Calculated properties

Na2CaPbCl6 in R3 was studied in DFT (PBEsol), where its unit-cell volume (hexagonal axes) equals 811.4 Å³, its number of atoms in the cell equals 30 and its volume per atom equals 27.05 Å³. Within r2SCAN+rVV10, ZnBeTe2 (zinc beryllium telluride) in Pmc21 is found to have a unit-cell volume of 201.3 Å³ and a number of atoms in the cell of 8. Within DFT (r2SCAN), intermetallic MnFe2Rh9 in P4/mmm is found to have a unit-cell volume of 162.7 Å³ and a number of formula units Z of 1. Within DFT (PBE), intermetallic PdNi2 in P-3m1 is found to have a unit-cell volume of 37.91 Å³ and a number of atoms in the cell of 3. Within PBE+D3(BJ), Cd2PI in R3m is found to have a unit-cell volume (hexagonal axes) of 373.5 Å³, a number of atoms in the cell of 12 and a volume per atom of 31.12 Å³. Within DFT (r2SCAN), HfTa2C2Si in P-3m1 is found to have a unit-cell volume (6 atoms) of 80.91 Å³ and a volume per atom of 13.48 Å³. AgAuZnGeTe4 in I-4 was studied in PET-MAD-S 1.6 (machine-learned potential), where its unit-cell volume equals 484.2 Å³, its number of atoms in the cell equals 16 and its volume per atom equals 30.26 Å³. intermetallic La5Sn in C2/m was studied in DFT (r2SCAN), where its unit-cell volume (Z = 2) equals 404.6 Å³ and its volume per atom equals 33.72 Å³.